Calculated properties

hexagonal Co3 Ni2 Y1(10-10) slab (P6/mmm, hexagonal); r²SCAN (remark: on the YCo side of (10−10), next to Co); barrier to splitting adsorbed CH4 in r2SCAN: 0.78 eV; barrier to splitting gaseous CH4 in r2SCAN: 0.643 eV; transition-state energy for splitting CH4 in r2SCAN: 0.64 eV